Computed values

Formula; Symmetry; Case; Method; Remark; net spin moment [μB per atom]
La-In-Sn compound La5In2Sn; #140; -; r2SCAN; -; 0.04
Ni4Si3 (nickel silicide); #220; -; r2SCAN; -; 0.00
Rb2Cd3ScF12 (rubidium cadmium scandium fluoride); #166; -; r2SCAN; -; 0.05
HfRuVN3; Imm2; on the lattice of HfTiVN3; HSE06; doubtful: the cell isn't fully relaxed; 0.33
Ho3CrO6 (holmium chromium oxide); #148; -; r2SCAN; "4f moments left out; the magnetic order is undecided"; 0.00
Zr-Fe-Rh compound Zr2FeRh; #65; -; BEEF-vdW; -; 0.20
27R-SiC; R3m; -; r2SCANh; -; 0.00
MgW2CoP4 (magnesium tungsten cobalt phosphide); #58; -; r2SCAN+rVV10; -; 0.00
BaIr5B3 (barium iridium boride); #187; -; r2SCAN; -; 0.00
C6H8Cl2CuN2; #12; -; r2SCAN+rVV10; -; 0.00
CoSiO3; #51; -; PBEsol; -; 0.60
CuSnGeO5; #15; cell parameters taken from CdSnGeO5; r2SCAN; -; 0.12
AsO2; #15; -; r2SCAN+rVV10; -; 0.00
Ca2EuCu2O4Cl2; #139; -; r2SCAN+U; -; 0.00
Mn-Ni-Pt compound MnNi5Pt2; #55; -; r2SCAN; -; 1.05
BaCu3O4 (barium copper oxide); #65; ε_[001] = +1.5%, uniaxial; PBEsol; doubtful; 0.05
BaCrS2; P4/nmm; +1.5% biaxial strain in the (001) plane; HSE06; -; 1.00
GdBiV2O8; I-4m2; -; r2SCAN; -; 0.58
Ba6Ga2NF; #225; -; r2SCAN+rVV10; -; 0.18
Nb-Mn-Pd compound NbMn3Pd12; #123; -; r2SCAN; -; 0.89
Bi2Sn2Te2Se3; #164; -; HSE06+D3; -; 0.00
LiEuPSe4; Ama2; -; r2SCAN; in its own antiferromagnetic order; 0.00
FeTaO4 (iron tantalum oxide); #119; -3.6% equibiaxial strain in (001); HSE06; -; 0.00
Sc-Pd-Zn compound Sc4PdZn; #123; -; r2SCAN; -; 0.00
CrMoO4; Cmmm; -; r2SCAN+U; -; 0.67
MnAsSe; #31; -; r2SCAN; -; 0.00
Mg2AlB4O; #166; -; r2SCAN; -; 0.00
BF3; P63/m; -; rev-vdW-DF2; -; 0.00
Y-Fe-Ga compound YFe5Ga7; #44; -; r2SCAN; -; 0.89
Tl2FeSnCl6 (thallium iron tin chloride); #2; -; r2SCAN+U+rVV10; -; 0.00
U-Re compound URe2; #227; -; PBEsol; -; 0.22
HfTiIn5; Cmmm; -; r2SCAN; -; 0.00